DFT results

| Crystal | Theory | Conventional cell volume (12 atoms) [Å³] | Volume per atom [Å³] |
|---|---|---|---|
| antifluorite K₂O | SevenNet-0 (machine-learned potential) | 270.9 | 22.57 |